We ran r2SCAN with HSE06 band edges on interstitial H in Hf2Pd2AlSb (I-42d) (in the growth that favours it most) (remark: further charges may be stable) and found that its formation energy with Fermi level at valence band top (charge +1) is 0.69 eV and its formation energy with Fermi level at valence band top (charge -1) is 2.01 eV.
When Mn on Ga's site in amorphous InGaZnO4 (mean over sites) is calculated with HSE06 (remark: this method failed its lab check; a learned potential made the glass; often metastable), the transition level above valence band (0/-1) is 2.87 eV and the transition level below conduction band (0/-1) is -0.18 eV.
When the (100) face of okayamalite (Ca2SiB2O7) (O termination above Ca, from the bulk band edges) is calculated with r2SCAN, the surface ionization energy is 6.34 eV.
When HfTaNiSi2 (C2/m) is calculated with r2SCAN, the states at the Fermi level is 0.44 per eV per atom.
When K6O2S (C2/m) is calculated with r2SCAN+rVV10 shifted to the HSE06 gap, the refractive index at 589 nm (along b) is 1.89, the refractive index at 589 nm (nearly perpendicular to the bc plane) is 1.94 and the refractive index at 589 nm (at 7° from c) is 1.96.
When YI4 (C2/m) is calculated with r2SCAN+rVV10, the energy above hull is 71 meV/atom, the cohesive energy is 3.26 eV/atom, the density is 3.98 g/cm³ and the formation energy with spin-orbit coupling is -1.213 eV/atom.
We ran r2SCAN+rVV10 on ordered RbI0.75Br0.25 (Cmmm) and found that its mean Bader basin volume (Rb) is 30.6 Å³, its mean Bader basin volume (I) is 63.4 Å³ and its mean Bader basin volume (Br) is 52.0 Å³.
We ran r2SCAN on Pd8ZnAl2 (Immm) and found that its formation energy is -0.56 eV/atom.